With PBEsol, we obtain for Fe₃W (No. 221) a cell volume of 45.50 Å³ and a number of formula units Z of 1.